When Mg2ZrIr in Fm-3m is calculated with r2SCAN meta-GGA, the total magnetic moment is 0.00 μB per formula unit.
We ran GGA-PBEsol on CoPd in P-6m2 and found that its total magnetic moment is 2.25 μB per formula unit.
When Cs2CuInCl6 in Imm2 is calculated with r2SCAN+rVV10, the net moment per formula unit is 0.00 μB.
We ran HSE12s on CuCo3Al2 in P4/mmm (remark: doubtful: the cell isn't fully relaxed; another spin order may be lower) and found that its total magnetic moment per formula unit is 5.07 μB.
We ran r2SCAN meta-GGA on MnFe2Sn3 in Cmmm and found that its total spin moment per formula unit is 7.55 μB.
When VS2 (vanadium disulfide) in P-6m2 is calculated with DFT-LDA, the magnetic moment is 0.10 μB/formula unit.
When Ru3As2 in Pm is calculated with r2SCAN+rVV10, the magnetic moment per formula unit is 0.00 μB.
When CaMn2As2 in P21/m is calculated with MS0 (remark: another spin order may be lower), the total spin moment is 6.25 μB/formula unit.
When NaTlTe2 in P-6m2 is calculated with r2SCAN+rVV10, the net magnetic moment is 0.00 μB per formula unit.
We ran r2SCAN meta-GGA on Y4AgGa3 in Imm2 and found that its total magnetic moment per formula unit is 0.44 μB.
When Eu5Mn2Si6 in R-3m is calculated with PBE+U (remark: another spin order may be lower), the total magnetic moment per formula unit is 36.95 μB.
When NbRuCoIr in F-43m is calculated with AM05+SOC (remark: another spin order may be lower), the magnetic moment is 1.41 μB per formula unit.
When MnFeCo4Ni8 in Cm is calculated with r2SCAN meta-GGA (remark: another spin order may be lower), the total magnetic moment is 19.27 μB per formula unit.
We ran r2SCAN meta-GGA on Sr2Cu2Cl in P-6m2 and found that its magnetic moment per formula unit is 0.00 μB.
We ran r2SCAN meta-GGA on CaMgAg6 in P4/mmm and found that its total magnetic moment is 0.00 μB per formula unit.
We ran GGA-PBE on LiSc2Al2Si2 in C2/m and found that its total magnetic moment is 0.00 μB/formula unit.
We ran GGA-PBE on TaBO4 (tantalum borate) in I41/amd and found that its net moment per formula unit is 0.00 μB.
When YCrCo8Si4 in I4/mcm is calculated with GGA-PBE (remark: another spin order may be lower), the total spin moment is 5.24 μB per formula unit.
We ran r2SCAN meta-GGA on SrCaCo4As4 in Cmmm and found that its magnetic moment per formula unit is 2.98 μB.
When RhO(OH) (rhodium oxyhydroxide) in R3m is calculated with r2SCAN meta-GGA, the total magnetic moment per formula unit is 0.00 μB.
When In2SnTe in I-42d is calculated with r2SCANh, the magnetic moment per formula unit is 0.00 μB.
We ran r2SCAN+rVV10 on Ba2OTe in P4/nmm and found that its magnetic moment per formula unit is 0.00 μB.
When U2O2S in P-3m1 is calculated with r2SCAN meta-GGA, the total magnetic moment per formula unit is 0.00 μB.
We ran GGA-PBEsol on GdAg2Zn in C2/c (remark: another spin order may be lower) and found that its total spin moment is 7.14 μB/formula unit.
When CsBiSe2 in R-3m is calculated with r2SCAN+rVV10, the net magnetic moment is 0.00 μB/formula unit.
We ran GGA-PBEsol on WTi2S5Te in P3m1 and found that its net magnetic moment is 0.00 μB per formula unit.
We ran PBEsol+SOC on CoPdNi4 in P2/m (remark: another spin order may be lower) and found that its net magnetic moment is 4.78 μB/formula unit.
When CaMn2Sb2 in P-3m1 is calculated with DFT-LDA (remark: not the ground state), the magnetic moment is 5.51 μB per formula unit.
When GdAu3O6 in P-3m1 is calculated with HSE06 hybrid DFT (remark: the magnetic order is undecided), the total spin moment is 7.0 μB per formula unit.
When NaIrCl6 in C2/c is calculated with r2SCAN+rVV10, the magnetic moment is 0.00 μB per formula unit.
We ran GGA-PBEsol on MnCu2TeO6 in R3 and found that its magnetic moment per formula unit is 1.97 μB.
When Y2MnRe3Al4C2 in Fmmm is calculated with GGA-PBEsol (remark: another spin order may be lower), the magnetic moment is 1.21 μB per formula unit.